DFT results

LiSbS (space group P21/m) was studied in DFT (LDA), where its cell volume (6 atoms) equals 131.2 Å³. Within DFT-r2SCAN, hexagonal SrRh₆Si₄ (strontium rhodium silicide) (space group P-6m2) is found to have a cell volume of 161.7 Å³ and a number of atoms in the cell of 11. Within DFT-r2SCAN, monoclinic CrAs₂ (chromium arsenide) (space group C2/m) is found to have a cell volume of 181.2 Å³, a number of formula units Z of 4 and a volume per atom of 15.10 Å³. Fe4Co3Ni (space group Cmmm) was studied in PET-OMat-S (machine-learned potential), where its cell volume (16 atoms) equals 183.6 Å³. orthorhombic CdC₁₀N₂H₈Br₂ (space group Cmmm) was studied in r²SCAN+rVV10, where its cell volume (Z = 2) equals 563.0 Å³ and its volume per atom equals 12.24 Å³. CrNi3Rh12 (space group P4/mmm) was studied in DFT-r2SCAN, where its cell volume equals 211.8 Å³ and its number of atoms in the cell equals 16. cubic Ag₃PSe₄ (space group P-43m) was studied in SG4, where its cell volume (8 atoms) equals 194.5 Å³. Within EAM (force field), trigonal Ti-Co-Cu compound Ti₃Co₂Cu (space group P-3m1) is found to have a cell volume of 86.07 Å³ and a number of formula units Z of 1. orthorhombic CaMgSi (calcium magnesium silicide) (space group Pnma) was studied in r²SCAN+rVV10, where its cell volume (12 atoms) equals 271.6 Å³ and its volume per atom equals 22.63 Å³. Within DFT-r2SCAN, tetragonal K₂PtI₆ (potassium platinum iodide) (space group P4/mnc) is found to have a cell volume of 700.6 Å³ and a number of formula units Z of 2. Within r²SCAN+rVV10, AlGeSe (space group P63mc) is found to have a cell volume of 289.4 Å³, a number of atoms in the cell of 12 and a volume per atom of 24.12 Å³. hexagonal ScNbC₂ (scandium niobium carbide) (space group P6₃/mmc) was studied in DFT-r2SCAN, where its cell volume equals 94.47 Å³, its number of formula units Z equals 2 and its volume per atom equals 11.81 Å³. cotunnite-type SrCl2 (space group Pnma) was studied in DFT-PBE, where its cell volume equals 321.5 Å³ and its number of atoms in the cell equals 12. Within DFT-HSE06, tetragonal Hf-Pd-Al compound HfPd₅Al₄ (space group P4/mmm) is found to have a cell volume (10 atoms) of 149.4 Å³ and a volume per atom of 14.94 Å³. Within DFT-r2SCAN, orthorhombic TiZnCuKSe₃S (space group Ama2) is found to have a cell volume of 830.7 Å³ and a number of atoms in the cell of 32. rhombohedral PbGe₃S₂Te₂ (space group R-3m) was studied in DFT-PBEsol, where its cell volume (hexagonal axes) equals 574.6 Å³ and its number of formula units Z equals 3. hexagonal Ca-V-Rh compound CaV₉Rh (space group P6₃/mmc) was studied in DFT-PBE, where its cell volume (22 atoms) equals 359.5 Å³. monoclinic Sc-Ti-Ga compound Sc₅TiGa₆ (space group C2/m) was studied in DFT-r2SCAN, where its cell volume equals 434.4 Å³ and its number of atoms in the cell equals 24. orthorhombic BaSn₂Te₃ (barium tin telluride) (space group Pmc2₁) was studied in DFT-HSE06, where its cell volume (12 atoms) equals 431.0 Å³ and its volume per atom equals 35.92 Å³. triclinic ordered CuInTe₀.₅Se₀.₅S (space group P1) was studied in vdW-DF2, where its cell volume (16 atoms) equals 438.4 Å³ and its volume per atom equals 27.40 Å³. Within PET-OMat-S (machine-learned potential), monoclinic Sc₆GeTe₄S (space group C2/m) is found to have a cell volume of 569.4 Å³ and a number of atoms in the cell of 24. Within PBEsol+U, CuAgB2S4 (space group I-4) is found to have a cell volume (16 atoms) of 236.2 Å³ and a volume per atom of 14.76 Å³. Within GFN1-xTB (tight binding), orthorhombic Nb-Pt compound Nb₈Pt (space group Fmmm) is found to have a cell volume (36 atoms) of 663.9 Å³. Within PET-MAD-S 1.6 (machine-learned potential), hexagonal La-In compound La₅In₃ (space group P6₃/mcm) is found to have a cell volume of 546.3 Å³ and a number of atoms in the cell of 16. HfPt6Ag (space group Amm2) was studied in DFT-PBEsol, where its cell volume equals 745.1 Å³ and its number of atoms in the cell equals 48. RuIr (space group P-6m2) was studied in DFT-PBE, where its cell volume equals 28.20 Å³ and its number of atoms in the cell equals 2. Mg7Se2Te5 (space group R3m) was studied in DFT-HSE06, where its cell volume (hexagonal axes, Z = 3) equals 1324 Å³. Within r²SCAN+rVV10, Cs2TaNiS4 (space group C2/c) is found to have a cell volume of 954.2 Å³ and a number of atoms in the cell of 32. Within DFT-HSE06, monoclinic Sc-Co-Rh-Pt compound Sc₃Co₂RhPt₆ (space group C2/m) (remark: doubtful) is found to have a cell volume (24 atoms) of 368.7 Å³. monoclinic K₂Nb₃F₉ (potassium niobium fluoride) (space group C2/m) was studied in r²SCAN+rVV10, where its cell volume (56 atoms) equals 864.1 Å³. Within MS2, cubic Na-Sr-Bi compound NaSrBi (space group F-43m) is found to have a cell volume of 463.9 Å³ and a number of atoms in the cell of 12. Within r²SCAN+rVV10, orthorhombic BaFe₂S₃ (barium iron sulfide) (space group Amm2) is found to have a cell volume of 525.6 Å³ and a number of formula units Z of 4.